{"compound": "CoPt3O6", "space_group": "Cmmm, no. 65", "method": "r2SCAN", "unit cell volume [Å³]": 222.8, "number of formula units Z": 2, "volume per atom [Å³]": 11.14}
{"compound": "Li2FeCrO4", "space_group": "P-4m2, no. 115", "method": "r2SCAN", "cell volume V (32 atoms) [Å³]": 282.6, "volume per atom [Å³]": 8.830}
{"compound": "CdBeSeTe", "space_group": "P3m1, no. 156", "method": "PBEsol", "unit cell volume [Å³]": 99.48, "number of atoms in the cell": 4}
{"compound": "Sr2In2Si2PN5", "space_group": "P1, no. 1", "method": "MACE-MPA-0+D3(BJ) (machine-learned potential)", "unit cell volume (Z = 1) [Å³]": 189.6}
{"compound": "Sc6Sn2N", "space_group": "P-3m1, no. 164", "method": "BEEF-vdW", "volume of the unit cell (9 atoms) [Å³]": 182.3}
{"compound": "AgAlSiTe2Se2", "space_group": "C2, no. 5", "method": "r2SCAN", "conventional cell volume [Å³]": 392.7, "number of formula units Z": 2}
{"compound": "Al6PN2As3", "space_group": "P31m, no. 157", "method": "MACE-MPA-0 (machine-learned potential)", "volume of the conventional unit cell [Å³]": 211.0, "number of formula units Z": 1}
{"compound": "Al5P4Sb", "space_group": "I-4m2", "method": "PET-OMat-S (machine-learned potential)", "unit cell volume [Å³]": 449.9, "number of atoms in the cell": 20}
{"compound": "CuAsTe", "space_group": "Pnma, no. 62", "method": "LDA", "conventional cell volume [Å³]": 287.2, "number of atoms in the cell": 12}
{"compound": "Ag3Cu", "space_group": "I4/mmm", "method": "PET-OMat-S (machine-learned potential)", "unit cell volume [Å³]": 131.0, "number of atoms in the cell": 8}
{"compound": "In3AlAs4", "space_group": "P1, no. 1", "method": "PBEsol", "volume of the conventional unit cell [Å³]": 214.2, "number of formula units Z": 1}
{"compound": "Cs2GeO3", "space_group": "Cmcm, no. 63", "method": "r2SCAN", "unit-cell volume (24 atoms) [Å³]": 536.2}
{"compound": "Si5C", "space_group": "I-4m2, no. 119", "method": "PBEsol", "unit cell volume [Å³]": 196.0, "number of formula units Z": 2}
{"compound": "Y4HfN4", "space_group": "R-3m, no. 166", "method": "r2SCAN", "conventional cell volume (hexagonal axes) [Å³]": 425.5, "number of atoms in the cell": 27, "volume per atom [Å³]": 15.76}
{"compound": "CaIrNi", "space_group": "Imma, no. 74", "method": "optPBE-vdW", "volume of the unit cell (Z = 4) [Å³]": 202.8}
{"compound": "SiGeO4", "space_group": "P2_1/c, no. 14", "method": "r2SCAN", "cell volume V [Å³]": 102.5, "number of atoms in the cell": 12}
{"compound": "CdAlSbS", "space_group": "R3m, no. 160", "method": "PET-OMat-S (machine-learned potential)", "unit-cell volume (hexagonal axes, Z = 3) [Å³]": 337.5}
{"compound": "Fe2As2O7", "space_group": "C2/m", "method": "vdW-DF-cx", "conventional cell volume (Z = 2) [Å³]": 270.9}
{"compound": "Ba3Y4O9", "space_group": "R3", "method": "r2SCAN", "volume of the conventional unit cell (hexagonal axes) [Å³]": 817.5, "number of formula units Z": 3}
{"compound": "SbOCl4", "space_group": "P1", "method": "r2SCAN+D3", "unit cell volume [Å³]": 306.6, "number of atoms in the cell": 12}
{"compound": "PdRu2O4", "space_group": "P2/m, no. 10", "method": "r2SCAN", "unit cell volume (7 atoms) [Å³]": 94.43}
{"compound": "HfIrGe", "space_group": "P-62m, no. 189", "method": "r2SCAN", "unit cell volume (9 atoms) [Å³]": 147.3}
{"compound": "Sr2Fe2CP2", "space_group": "C2/m, no. 12", "method": "PBEsol", "cell volume V [Å³]": 237.3, "number of formula units Z": 2, "volume per atom [Å³]": 16.95}
{"compound": "GaZn2Ge", "space_group": "R3m", "method": "PBEsol", "conventional cell volume (hexagonal axes) [Å³]": 211.3, "number of formula units Z": 3}
{"compound": "RhRu6", "space_group": "R-3m, no. 166", "method": "HSE06", "cell volume V (hexagonal axes) [Å³]": 278.9, "number of formula units Z": 3}
{"compound": "La2Cu4P3", "space_group": "I-4m2, no. 119", "method": "r2SCAN", "unit-cell volume [Å³]": 321.9, "number of atoms in the cell": 18}
{"compound": "CBiO3", "space_group": "R-3m, no. 166", "method": "HSE06+D3", "cell volume (hexagonal axes, 30 atoms) [Å³]": 415.4}
{"compound": "Al2PN", "space_group": "R3m", "method": "LDA", "unit-cell volume (hexagonal axes, Z = 3) [Å³]": 174.4}
{"compound": "Mo2WS6", "space_group": "Cm", "method": "SevenNet-l3i5+D3(BJ) (machine-learned potential)", "unit-cell volume [Å³]": 311.5, "number of formula units Z": 2}
{"compound": "Zn3HfS5", "space_group": "P-6m2, no. 187", "method": "r2SCAN+rVV10", "cell volume (9 atoms) [Å³]": 190.8}
{"compound": "Mn3Ga", "space_group": "Pm, no. 6", "method": "PBEsol", "cell volume V [Å³]": 93.68, "number of formula units Z": 2, "volume per atom [Å³]": 11.71}
{"compound": "CeTe", "space_group": "Fm-3m, no. 225", "method": "PW91", "cell volume (Z = 4) [Å³]": 257.2}